Calculated properties

We ran GGA-PBEsol on cubic GaNY₃ (Pm-3m) and found that its volume of the unit cell is 103.3 Å³ and its number of formula units Z is 1.
We ran r2SCAN+rVV10 on trigonal SSe₉TiV₄ (P3m1) (remark: doubtful) and found that its volume of the unit cell (Z = 1) is 308.2 Å³.
We ran GGA-PBEsol on Ru3Pt (P-6m2) and found that its volume of the unit cell is 109.9 Å³, its number of atoms in the cell is 8 and its volume per atom is 13.74 Å³.
When Nb12CrGa5C6 (Cm) is calculated with r2SCAN meta-GGA, the volume of the unit cell (48 atoms) is 689.3 Å³.
When trigonal Mn₂PdTe₆ (P-31m) is calculated with r2SCAN+rVV10, the volume of the unit cell is 231.5 Å³ and the number of formula units Z is 1.
We ran r2SCAN meta-GGA on tetragonal ordered NaBa₀.₅Sr₀.₅As (P-4m2) and found that its volume of the unit cell is 198.1 Å³ and its number of atoms in the cell is 6.
When tetragonal Cr₂Zn (I4/mmm) is calculated with PET-OMat-S (machine-learned potential) (remark: not the ground state), the volume of the unit cell is 76.65 Å³ and the number of atoms in the cell is 6.
We ran rigid-ion Morse (force field) on tetragonal ordered Ba₀.₅Sr₀.₂₅Ca₀.₂₅ZrO₃ (I4/mmm) and found that its volume of the unit cell is 579.4 Å³ and its number of atoms in the cell is 40.
When monoclinic ClF₃Tc (P2₁/c) is calculated with r2SCAN+rVV10, the volume of the unit cell (Z = 4) is 338.0 Å³.
When orthorhombic Au₆TiY (Pmm2) is calculated with r2SCAN meta-GGA, the volume of the unit cell (Z = 1) is 146.7 Å³ and the volume per atom is 18.34 Å³.
We ran DFT-LDA on B2 IrZr and found that its volume of the unit cell (2 atoms) is 34.22 Å³.
We ran HSE12s on tetragonal CaGe₂IrPt (P4/nmm) and found that its volume of the unit cell (Z = 2) is 181.6 Å³.
When rhombohedral Ca₅STe₄ (R-3m) is calculated with r2SCAN+rVV10, the volume of the unit cell (hexagonal axes) is 899.7 Å³, the number of formula units Z is 3 and the volume per atom is 29.99 Å³.
When La4SbAs3 (Pm-3m) is calculated with GGA-PBEsol, the volume of the unit cell (8 atoms) is 238.6 Å³.
We ran r2SCAN+rVV10+SOC on SrSn5Te6 (C2/m) and found that its volume of the unit cell is 788.2 Å³ and its number of formula units Z is 2.
We ran AM05 on CsCl-type AlRu and found that its volume of the unit cell (Z = 1) is 26.46 Å³.
We ran GGA-PBEsol on K2LiTlI4 (P2/m) and found that its volume of the unit cell (8 atoms) is 307.4 Å³.
When zinc-blende ZnS (F-43m) is calculated with GGA-PBEsol, the volume of the unit cell (Z = 4) is 153.9 Å³.
When monoclinic Al₁₄Cu₃Se₂₄ (Cm) is calculated with r2SCAN meta-GGA, the volume of the unit cell (82 atoms) is 1742 Å³.
When orthorhombic ordered InTe₀.₅S₀.₅ (Ama2) is calculated with PET-OMat-S (machine-learned potential), the volume of the unit cell (32 atoms) is 976.2 Å³.
When Hf (Im-3m) is calculated with GGA-PBEsol, the volume of the unit cell (2 atoms) is 42.42 Å³.
When K4I3Br (Pm-3m) is calculated with r2SCAN+rVV10, the volume of the unit cell (8 atoms) is 329.7 Å³.
We ran PET-OMat-S (machine-learned potential) on MoWTl2O8 (Pmmm) (remark: doubtful: it relaxed to a cell whose proportions differ from the given one's by over 8%) and found that its volume of the unit cell (12 atoms) is 161.2 Å³.
When orthorhombic Na₂NiO₂ (Immm) is calculated with PET-MAD-S 1.6 (machine-learned potential), the volume of the unit cell is 121.8 Å³ and the number of formula units Z is 2.